Simulation summary

| Crystal | Symmetry | Case | Theory | Static permittivity |
|---|---|---|---|---|
| tetragonal Hf3 O8 Zr1 | P4̄m2, no. 115 | -1% equibiaxial strain in (110) | PBEsol | 45.6 |
| NiAs-type magnesium selenide | - | - | PBEsol | 15.3 |